First-principles data

CuScS2 [P3m1]
functional: DFT (PBEsol)
unit-cell volume (Z = 1): 70.04 Å³
volume per atom: 17.51 Å³

TaSnCsS5 [P-1]
functional: r²SCAN+rVV10
cell volume (16 atoms): 440.6 Å³
volume per atom: 27.54 Å³

Mg5Li4O7 [P-3m1]
functional: r2SCAN meta-GGA
cell volume: 139.7 Å³
number of formula units Z: 1

Zn2SeTe [P-4m2]
functional: PET-OMAD-S (machine-learned potential)
unit cell volume: 100.5 Å³
number of formula units Z: 1
volume per atom: 25.13 Å³

LaSrSi4 [I-4m2]
functional: r2SCAN meta-GGA
conventional cell volume (12 atoms): 268.6 Å³
volume per atom: 22.38 Å³

Ta4LiC14S8 [P3]
functional: r²SCAN+rVV10
cell volume V: 372.9 Å³
number of formula units Z: 1
volume per atom: 13.81 Å³

ordered Cd0.6Zn0.4S [Cm]
functional: Stillinger-Weber (force field)
cell volume (20 atoms): 454.0 Å³

ordered Hf0.5Ti0.5Ir3 [Fm-3m]
functional: r²SCAN+rVV10
unit cell volume: 472.7 Å³
number of atoms in the cell: 32

Ni6ScSi4 [P-6m2]
functional: r2SCAN meta-GGA
unit cell volume (11 atoms): 132.3 Å³
volume per atom: 12.03 Å³

Nb3Se2S4 [P1]
functional: rev-vdW-DF2
unit cell volume (Z = 1): 184.6 Å³

Pt2ScInTe5 [P-3m1]
functional: r²SCAN+rVV10
volume of the unit cell: 938.5 Å³
number of formula units Z: 4

strontium hexaaluminate (SrAl12O19)
functional: r2SCAN meta-GGA
volume of the conventional unit cell (Z = 2): 589.4 Å³
volume per atom: 9.210 Å³

Sn3GaIr4La2 [P-4m2]
functional: DFT (PBEsol)
conventional cell volume: 208.3 Å³
number of atoms in the cell: 10
volume per atom: 20.83 Å³

monoclinic copper(II) fluoride [P21/c]
functional: DFT (PBEsol)
unit-cell volume: 69.24 Å³
number of formula units Z: 2

ScInGaN3 [C2/m]
functional: PET-OMat-S (machine-learned potential)
unit cell volume: 277.9 Å³
number of atoms in the cell: 24
volume per atom: 11.58 Å³

ReHf2Li [Fm-3m]
functional: r2SCAN meta-GGA
volume of the unit cell: 280.2 Å³
number of atoms in the cell: 16
volume per atom: 17.51 Å³

AlSbO3 [R3m]
functional: WC
unit cell volume (hexagonal axes, 15 atoms): 167.2 Å³

cinnabar-phase mercury selenide
functional: DFT-LDA
unit cell volume: 134.0 Å³
number of formula units Z: 3

VMoWC3 [P-6]
functional: DFT (PBEsol)
conventional cell volume: 58.96 Å³
number of formula units Z: 1

ordered Ge0.875Si0.125 [P3m1]
functional: Tersoff (force field)
unit cell volume (8 atoms): 178.2 Å³

NiWTiSi3 [Amm2]
functional: BEEF-vdW
conventional cell volume (12 atoms): 164.0 Å³

Na [P63/mmc]
functional: DFT (PBE)
conventional cell volume: 73.63 Å³
number of atoms in the cell: 2
volume per atom: 36.81 Å³

CeCaTlBr6 [P-31c]
functional: r²SCAN+U
cell volume V: 694.8 Å³
number of formula units Z: 2
volume per atom: 38.60 Å³

PbZnO2 [P4mm]
functional: DFT-LDA
unit cell volume: 62.35 Å³
number of formula units Z: 1